| compound | symmetry | method | result |
|---|---|---|---|
| LaCaBa10 | I4/mmm | MACE-MPA-0 (machine-learned potential) | unit-cell volume 1381 Å³; number of atoms in the cell 24 |
| AlTiTa2N2 | P4/nmm | PET-MAD-S 1.6 (machine-learned potential) | unit-cell volume 146.9 Å³; number of formula units Z 2 |
| SnAg7 | Fmmm | HSE06 | unit-cell volume 587.2 Å³; number of formula units Z 4 |
| W3SeS5 | Cm | MACE-MPA-0+D3(BJ) (machine-learned potential) | unit-cell volume 328.3 Å³; number of atoms in the cell 18 |
| Ni6ZrCaSi4 | P6/mmm | MACE-MPA-0 (machine-learned potential) | unit-cell volume (12 atoms) 163.4 Å³; volume per atom 13.62 Å³ |
| In4GaP2As3 | I-4m2 | AM05 | unit-cell volume 520.5 Å³; number of formula units Z 2; volume per atom 26.03 Å³ |
| ZrAg3Y3Te8 | R-3m | PBEsol | unit-cell volume (hexagonal axes) 1310 Å³; number of atoms in the cell 45 |
| Ba5Pb3O8 | I4mm | HSE06+D3 | unit-cell volume (32 atoms) 628.9 Å³; volume per atom 19.65 Å³ |
| NbTi3N | Pm-3m | PBEsol | unit-cell volume (5 atoms) 70.50 Å³; volume per atom 14.10 Å³ |
| Ga2CuBiTe2 | I-4m2 | HSE06 | unit-cell volume 349.4 Å³; number of formula units Z 2 |
| ordered HfS1.25Te0.75 | Cm | PBEsol | unit-cell volume (24 atoms) 596.5 Å³; volume per atom 24.85 Å³ |
| CuOCl | Pna2_1 | rVV10 | unit-cell volume 844.3 Å³; number of formula units Z 16 |